First-principles data

Sc4IrAu2 in R-3m / r2SCAN meta-GGA / real permittivity ε′ at 633 nm -4.1 / ε_2 at 633 nm 12
Sc₂OsGa in P4/mmm / r2SCAN meta-GGA / real permittivity ε′ at 633 nm 13 / ε_2 at 633 nm 32
Pd5AlSn in P4/mmm / r2SCAN meta-GGA / real permittivity ε′ at 633 nm -7.8 / ε_2 at 633 nm 16
CuAg₃Zn₄ in P4/mmm / r2SCAN meta-GGA / real permittivity ε′ at 633 nm -11 / ε_2 at 633 nm 5.5
Mg₃Ni₂Ga₃ in Cmcm / r2SCAN meta-GGA / real permittivity ε′ at 633 nm -11 / ε_2 at 633 nm 15
SrCoSn₃ in I4mm / r2SCAN meta-GGA / real permittivity ε′ at 633 nm -5.8 / ε_2 at 633 nm 22
BaSi₆ in Im-3m / r2SCAN meta-GGA / real permittivity ε′ at 633 nm 7.3 / ε_2 at 633 nm 4.5
CaPtAuIn₂ in P4/nmm / r2SCAN meta-GGA / real permittivity ε′ at 633 nm -13 / ε_2 at 633 nm 10